First-principles data

Q: What does r2SCAN meta-GGA give for In6Cd2ZnY3 (#12)?
A: The Zn–neighbour distance averaged over the 12 closest atoms is 3.196 Å and the Cd–neighbour distance averaged over the 12 closest atoms is 3.220 Å.